{"formula": "Fe8 Mn1 O16 Zn3", "sg": "P-4m2", "case": "T = 600 K", "xc": "r²SCAN+U", "cubic forces at classical thermal displacements percent of harmonic": 24, "four phonon percent of heat carrying phonons scattering": 9, "tunnelling percent of conductivity": 9}
{"formula": "F6 Rb2 Tc1", "sg": "P-3m1", "case": "T = 300 K", "xc": "r2SCAN", "cubic forces at classical thermal displacements percent of harmonic": 21, "four phonon percent of heat carrying phonons scattering": 33, "tunnelling percent of conductivity": 16}
{"formula": "Al1 S3 Te1", "sg": "P21/c", "case": "T = 300 K", "xc": "r²SCAN+rVV10", "cubic forces at classical thermal displacements percent of harmonic": 18, "four phonon percent of heat carrying phonons scattering": 9, "tunnelling percent of conductivity": 12}
{"formula": "Ag1 Dy1 Te2", "sg": "P-421m", "case": "T = 300 K", "xc": "r²SCAN+rVV10", "cubic forces at classical thermal displacements percent of harmonic": 23, "four phonon percent of heat carrying phonons scattering": 12, "tunnelling percent of conductivity": 13}
{"formula": "Bi1 N1 Sr3", "sg": "Pm-3m", "case": "T = 600 K", "xc": "r²SCAN+rVV10", "cubic forces at classical thermal displacements percent of harmonic": 21, "four phonon percent of heat carrying phonons scattering": 22, "tunnelling percent of conductivity": 15}
{"formula": "Mg3 S2 Se1", "sg": "Immm", "case": "T = 300 K", "xc": "r2SCAN", "cubic forces at classical thermal displacements percent of harmonic": 19, "four phonon percent of heat carrying phonons scattering": 11, "tunnelling percent of conductivity": 4}
{"formula": "Ba3 Fe2 O9 W1", "sg": "P63mc", "case": "T = 600 K", "xc": "r²SCAN+U", "cubic forces at classical thermal displacements percent of harmonic": 23, "four phonon percent of heat carrying phonons scattering": 14, "tunnelling percent of conductivity": 41}
{"formula": "N4 Sr1 W1 Zn2", "sg": "I-42m", "case": "T = 600 K", "xc": "r2SCAN", "cubic forces at classical thermal displacements percent of harmonic": 22, "four phonon percent of heat carrying phonons scattering": 16, "tunnelling percent of conductivity": 14}
{"formula": "CaAl2As2", "sg": "R-3m", "case": "at 600 K", "xc": "r2SCAN", "cubic forces at classical thermal displacements percent of harmonic": 26, "four phonon percent of heat carrying phonons scattering": 14, "tunnelling percent of conductivity": 3}
{"formula": "Co2 O4 Sr1", "sg": "P21/m", "case": "T = 300 K", "xc": "r²SCAN+U", "cubic forces at classical thermal displacements percent of harmonic": 13, "four phonon percent of heat carrying phonons scattering": 3, "tunnelling percent of conductivity": 1}